PBE+U run on Rb2CrV4O13 (space group #5) finished: unit cell volume (40 atoms) = 722.0 Å³, volume per atom = 18.05 Å³
MS-PBEl run on Rh2ZnAl (space group #123) finished: unit cell volume = 53.14 Å³, number of atoms in the cell = 4